Crystal	Space group	System	Theory	Remark	Seebeck coefficient S at T = 900 K and doping concentration 1e+18 cm⁻³ [uV/K]	Seebeck coefficient S at T = 900 K and doping concentration 1e+19 cm⁻³ [uV/K]	Seebeck coefficient S at T = 900 K and doping concentration 1e+20 cm⁻³ [uV/K]
Cu2CdGeSe2S2	C2	n-type conduction	r²SCAN + spin-orbit coupling	The undoped crystal's own electrons and holes change the coefficient by 10 μV/K or more up to 10¹⁸ per cm³ at 600 K and up to 10¹⁹ at 900 K, and the second set's often at heavier doping and lower temperature too. Those values hang on the gap, and on giving electrons and holes the same relaxation time. r2SCAN usually makes a gap too narrow. HSE06 gives these bands a gap of 1.18 eV	-183	-183	-107